[LDA] Al4As4InSb in R3m, +1% (11-20) biaxial strain: softest optical mode frequency at q = 0 (negative if unstable) = 38.22 cm^-1
[r2SCAN] lead thiohypodiphosphate in P2_1/c: elastic constant C11 = 46.3 GPa, elastic constant C12 = 23.1 GPa, elastic constant C13 = 26.9 GPa, elastic constant C22 = 45.0 GPa, elastic constant C23 = 29.7 GPa, elastic constant C33 = 54.9 GPa
[SCAN+rVV10] ordered MgS0.25Te0.75 in Pmn2_1: hole conductivity effective mass (directional harmonic mean) = 0.781 mₑ
[r²SCAN+SOC] (001) epsilon-Au3In surface, film thickness 15.4 Å (remark: doubtful: it includes the strain energy of another functional's geometry): E_surf = 0.68 J/m²
[r2SCAN] AgGa4Sn in C2/m: Re(ε) at 633 nm = -31, dielectric loss factor ε″ at 633 nm wavelength = 30
[r2SCAN] Zn11Zr in I4_1/amd: imaginary part of the dielectric constant due to interband transitions at 0.5 eV = 83, imaginary part of the dielectric constant due to interband transitions at 0.75 eV = 50, imaginary part of the dielectric constant due to interband transitions at 1 eV = 34, imaginary part of the dielectric constant due to interband transitions at 1.25 eV = 34, imaginary part of the dielectric constant due to interband transitions at 1.5 eV = 34, imaginary part of the dielectric constant due to interband transitions at 2 eV = 40
[PBEsol] layered perovskite MoO4Sr2 in I4/mmm: near-Fermi-level density of states (DOS, window half-width ≈ 0.2 eV) = 0.359 states/eV per atom
[diffusion Monte Carlo on cohesion (with LDA's fixed nodes)] BaMgO7Si2Sr in P2_1: cohesive energy E_coh from diffusion quantum Monte Carlo = 6.116 eV per atom
[r2SCAN] Si11Y8 in Imm2: imaginary part of the dielectric constant due to interband transitions at 0.5 eV = 57, imaginary part of the dielectric constant due to interband transitions at 0.75 eV = 38, imaginary part of the dielectric constant due to interband transitions at 1 eV = 25, imaginary part of the dielectric constant due to interband transitions at 1.25 eV = 23, imaginary part of the dielectric constant due to interband transitions at 1.5 eV = 27, imaginary part of the dielectric constant due to interband transitions at 2 eV = 23
[r²SCAN+rVV10 with HSE06 band edges] tetradymite-type Bi2SeTe2 in R-3m, Te self-interstitial, at the chemical potential limit most favorable to the defect: formation energy E_f of the defect with charge +4 for a Fermi level at the top of the valence band = 0.49 eV, formation energy E_f of the defect with charge +3 for a Fermi level at the top of the valence band = 1.14 eV, formation energy E_f of the defect with charge +1 for a Fermi level at the top of the valence band = 1.65 eV, formation energy E_f of the defect with charge 0 for a Fermi level at the top of the valence band = 2.08 eV
[r²SCAN+rVV10] Cl6HfTe6 in Pbcm: main component Vzz of the EFG tensor at Hf = -10.7 ×10²¹ V/m², quadrupole asymmetry parameter for hafnium = 0.24, Hf quadrupolar coupling constant CQ (absolute value) = 869 MHz, frequency of the uppermost Hf NQR line = 185 MHz
[r2SCAN] Sr3MgGeN4 in Pnna: Ge quadrupolar coupling constant CQ (absolute value) = 17.4 MHz, frequency of the uppermost Ge NQR line = 2.83 MHz
[r2SCAN] BiO3Sr in R3, calculated at 300 K: heat-carrier mean free path (median) = 29 nm, median vg of heat-carrying phonons = 2.2 km s⁻¹, median lifetime of the phonons responsible for heat conduction = 11 ps
[r²SCAN+rVV10] AuLaSeSrTe2 in Cmcm: lanthanum 5d occupation number per atom = 2.0, lanthanum 4f occupation number per atom = 0.2, barycentre of the filled part of the La 4f band referenced to the valence band edge Ev = -1.37 eV, gold 5d occupation number per atom = 9.7, barycentre of the filled part of the Au 5d band referenced to the valence band edge Ev = -3.91 eV, tellurium 5s occupation number per atom = 1.8
[r²SCAN+U shifted to the HSE06 gap] CoCs2LiO4 in Fddd: calculated absorption onset relative to the band gap = 0.00 eV, coefficient of direct absorption for 589 nm light = 0.00 per μm, limiting efficiency of a 0.5-micrometre-thick solar cell based on the direct absorption spectrum = 13.1 %
[r²SCAN+rVV10] Br4I2Rb2Rh in Fmmm: magnetic moment at the Rh site = 0.25 μ_B, magnetic moment at the I site = 0.13 μ_B
[r2SCAN] SrMn2AsP in I4mm, at 600 K: 100 × F_cubic/F_harmonic at classical thermal displacements = 28, four-phonon share of heat-carrying phonon scattering in per cent = 24, percentage contribution of tunneling to thermal conductivity = 8
[TPSS] rock-salt bismuth monoselenide: near-Fermi-level density of states (DOS, window half-width ≈ 0.2 eV) = 0.733 states/eV per atom, mean carrier speed at the Fermi energy = 9.331 10⁵ m/s
[r²SCAN+U] CrCs2Cu3F12 in R-3m: total magnetic moment per atom = 0.07 μ_B/atom
[r²SCAN+D3(BJ)] K2TiTeO6 in Fm-3m (remark: doubtful): hole conductivity effective mass (directional harmonic mean) = 1.272 mₑ
[LDA] Mg4CoNiO6 in C2/m: max. atomic spin moment ms = 2.537 μ_B
[PBEsol+D3(BJ)] ordered MgSe0.4Te0.6 in R3m: hole conductivity effective mass (directional harmonic mean) = 0.501 mₑ
[PBEsol] Al2Fe4Ni in R-3m, under an applied pressure of 2 GPa: near-Fermi-level density of states (DOS, window half-width ≈ 0.2 eV) = 0.419 states/eV per atom, spin polarization ratio near the Fermi energy = 25.15 %, max. atomic spin moment ms = 2.141 μ_B
[r²SCAN+rVV10 shifted to the HSE06 gap] Al2BaP4Sr2 in C2/m: calculated absorption onset relative to the band gap = 0.32 eV, E_onset (direct absorption, α = 10/μm) = 2.62 eV, coefficient of direct absorption for 589 nm light = 4.6 per μm, limiting efficiency of a 0.5-micrometre-thick solar cell based on the direct absorption spectrum = 22.4 %
[r²SCAN+rVV10 with HSE06 band edges] cubic GaN(110) on tetragonal InGaSb2(100) [zincblende (110)]: hole barrier from GaN into InGaSb2 = -2.07 eV, electron barrier from InGaSb2 into GaN = 0.819 eV
[r²SCAN+rVV10] Ag2Cl4Na in Imma: wavelength of the reflectance dip = 490 nm, reflectivity at the bottom of the spectral dip = 4 %
[HSE06] TlAuBr3 in Cmc21: calculated E_gap = 0.00 eV
[r²SCAN+U] CaMoO3 in Pnma: total magnetic moment per atom = 0.00 μ_B/atom
[r²SCAN+U] NiO6RuSr2 in I4/m: density ρ = 5.96 g/cc
[r2SCAN] HfO6Tc2 in C2/m: total magnetic moment per atom = 0.00 μ_B/atom
[r²SCAN with HSE06 band edges] Al3Lu/a-SiO2 interface (remark: a learned potential made the glass; doubtful): p-type barrier height = 5.495 eV
[r²SCAN with HSE06 band edges] Na2O2Pd in Immm, N substitutional on O: spectral width of the emission at T = 300 K (h⁺ capture, initial q = -1) = 0.39 eV